Calculated properties

cesium manganese chloride (Cs6Mn3Cl14) (space group P3, trigonal) was studied in r2SCAN+U+rVV10, where its total spin moment per formula unit equals 13.00 μB.